Simulation summary

Q: What does CHGNet 0.3.0 (machine-learned potential) give for Ca2Ta25C27 (I4/mmm) (middle pair)?
A: The energy of the pair relative to the two isolated defects is 0.436 eV.

Task: estimate the DFT (r2SCAN) result for tetragonal Ti2Pt2Zn (P4/mbm).
Answer: interband contribution to ε_2 at 3 eV 12 and interband contribution to ε_2 at 5 eV 14

Q: What does DFT (r2SCAN) give for tetragonal Ti5MnRu4 (P4/mmm)?
A: The interband contribution to ε_2 at 3 eV is 28 and the interband contribution to ε_2 at 5 eV is 13.

Task: estimate the SCAN result for monoclinic PbGe3O8 (C2/m).
Answer: harmonic average of the effective mass of holes over crystal directions 1.449 m_e